LiYbAlF6 (P-31c); r2SCAN meta-GGA; atomic volume 11.9 A^3/atom